Computed values

According to HSE06 hybrid DFT, CuNiP (copper nickel phosphide) (F-43m) (remark: doubtful: it includes the strain energy of another functional's geometry) has a formation energy per atom of -0.21 eV per atom.
At the r2SCAN meta-GGA level, Al2GeN4Zn (I-42m) shows a ν of the strongest IR band of 670 1/cm, an integrated intensity of the strongest infrared absorption band of 3491 km/mol, a sum of IR intensities of 7505 km/mol and a highest polar longitudinal optical phonon frequency of 858 1/cm.
According to HSE06 hybrid DFT, Ca_La in glassy La40O60 (remark: this method failed its lab check; a learned potential made the glass) has a site-to-site spread (1σ) of the (0/-1) transition level above the valence band maximum of 0.08 eV.
According to r2SCAN+rVV10, C20H14Br4N6O6 (P-1) has a cell volume per atom of 11.3 Å³ per atom.
According to r2SCAN meta-GGA, Cl2Hg2O2Sr (P21/c) has an average net Bader charge per Sr atom of 1.66 e, an average net Bader charge per Hg atom of 0.95 e, an average net Bader charge per O atom of -1.04 e and an average net Bader charge per Cl atom of -0.75 e.
According to r2SCAN meta-GGA, intermetallic RhPd6Cu (P4/mmm) has an average volume of rhodium atoms by Bader partitioning of 14.7 Å^3, an average volume of palladium atoms by Bader partitioning of 15.0 Å^3 and an average volume of copper atoms by Bader partitioning of 11.3 Å^3.
At the r2SCAN with HSE06 band edges level, V_Tm in half-Heusler PtSbTm (at the chemical potential limit most favorable to the defect) shows a defect formation energy E^f for a mid-gap Fermi level of 1.14 eV.
According to r2SCAN+U shifted to the HSE06 gap, CuCo2F6 (P42/mnm) has a static refractive index n(0) of 1.57, a high-frequency dielectric constant of 2.48, an index of refraction n for 589 nm light of 1.60, a long-wavelength birefringence of 0.021, a birefringence at 589 nm of 0.030 and a V_d of 29.